crystal & space group & case & method & largest atomic magnetic moment from PBEsol+U+V [μ_B] \\
\hline
Rb2MnO3 & C2/c & element: Mn & PBEsol+U+V (U and V by linear response) & 2.80 \\